Simulation summary

r2SCAN run on Ru5Ta2Ge [Pbam] finished: volume-normalised absorption cross-section of a small spherical particle in water over 400–700 nm = 6.2 μm²/μm³, volume-normalised absorption cross-section of a small spherical particle in water over 700–1350 nm = 3.8 μm²/μm³
revTPSS run on β-triniobium octabromide (remark: it relaxed far from the starting structure) finished: net spin moment = 0.0 μB per atom
DD-RSH-CAM run on Sb4P6Se18 [P21/c], bromine on the selenium site, site 4e at 0.43 0.14 0.38 finished: (+/-) transition level above the valence band = 1.46 eV, (+/-) transition level below the conduction band = 0.76 eV
r2SCAN+U run on Ti2LaSrO6 [I-42m] finished: real part of the dielectric function at 633 nm = 3.0, Im(ε) at 633 nm = 0.69
r2SCAN run on (102) Be2GeSiN4 surface [I-4] (remark: may be polar) finished: surface formation energy = 2.7 J/m2
r2SCAN+U run on (11-20) CoZn4O5 surface [P3m1], outermost layer CoZn4O5, subsurface CoZn4O5, pattern: 2 of 2 that end so, from the bulk band edges finished: surface EA = 4.8 eV
r2SCAN run on Cu2YSe3 [C2/m] finished: real part of the dielectric function at 633 nm = 5.4, Im(ε) at 633 nm = 1.4
PBEsol run on GaAlIn4P2As4 [Cm], +1.5% biaxial strain in the (001) plane, other dimensions held finished: energy relative to the unstrained structure = 5.302 meV/atom, mean biaxial stress (tension positive) = 2.127 GPa
DD-RSH-CAM run on PdSe2O5 [C2/c], chlorine on the oxygen site, site 8f at 0.13 0.23 0.13 finished: (+/0) donor level above the valence band = 3.24 eV, (+/0) donor level below the conduction band = 1.55 eV, (0/-) acceptor level above the valence band = 3.60 eV, (0/-) acceptor level below the conduction band = 1.19 eV
r2SCAN run on Ga3AuNb12 [Pmmm] finished: ρλ figure of merit along the worst transport axis = 15.7 ×10⁻¹⁶ Ω m², transport spin polarization = -5 %
r2SCAN+U run on Li5Fe5Cr2O12 [C2] finished: K0 = 152 GPa
r2SCAN run on (100) Pd8Ge2Si surface [C2/m] finished: surface formation energy = 1.3 J/m2
PBE0 run on baddeleyite-type hafnium dioxide, scandium on the hafnium site complexed with a copper interstitial defect finished: (2+/+) double donor level above the valence band = 1.25 eV, (+/0) donor level above the valence band = 3.18 eV, (0/2-) transition level above the valence band = 5.44 eV
r2SCAN run on La2PdAl7 [I41md] finished: N_5d(EF) of La in states/(eV·La atom) = 0.35, N_4f(EF) of La in states/(eV·La atom) = 0.065, N_4d(EF) of Pd in states/(eV·Pd atom) = 0.080, N_3p(EF) of Al in states/(eV·Al atom) = 0.13
r2SCAN run on ScNaFr2F6 [Fm-3m] finished: energy spacing of the two uppermost valence bands = 0.00 eV
PET-OMat-S (machine-learned potential) run on NbGe2 (niobium digermanide) [I4/mmm] finished: lowest zone-center optical phonon frequency (negative if imaginary) = 144.9 1/cm
r2SCAN run on AlZr4C2S [P-6m2] finished: density of states at the Fermi level = 0.23 per eV per atom
r2SCAN+rVV10 run on Co2Te [Cmcm] finished: K0 = 40 GPa
r2SCAN+rVV10 run on amorphous C65B26N9 (mass density 2.382 g cm⁻³) (remark: a learned potential made the glass) finished: pressure = 3.0 GPa
r2SCAN+rVV10 run on CaSrBa2Se4 [P2/m], at 300 K finished: lattice heat conductivity = 4.7 W/m·K, monoisotopic lattice thermal conductivity = 4.8 W/m·K, lattice thermal conductivity including grain-boundary scattering (100 nm grains) = 3.0 W/m·K, thermal diffusivity α (lattice only) = 3.8 mm²/s, heat capacity at constant volume (Cv) = 1.26 MJ/(m³ K), anharmonic phonon line width in % of frequency (heat-capacity-weighted average) = 1.1
PBEsol+DMFT run on HfMnAs2 [P-3m1] finished: largest long-lived d-shell local moment in the paramagnetic state = 3.704 μB, largest instantaneous d-shell magnetic moment = 3.837 μB
r2SCAN run on AlCu2Ru [Pmmm] finished: electronic density of states near the Fermi level (within about 0.2 eV) = 0.327 states/eV per atom, average electron speed at the Fermi level = 5.341 10⁵ m/s, Drude ħω_p (rms average over x, y and z) = 4.931 eV, bulk resistivity × MFP, directional mean = 13.50 10⁻¹⁶ Ω m²
HSE06 run on SnLa2Br8 [C2/m] finished: calculated direct band gap = 3.38 eV, calculated Eg^SOC = 3.16 eV, calculated spin-orbit-corrected direct band-gap energy = 3.32 eV
r2SCAN run on double perovskite neodymium magnesium titanate finished: effective electron mass in the b direction = 1.9 m_e, electron mass 8° off the c-axis = 3.9 m_e, effective electron mass at 8° to the a* axis = 9.2 m_e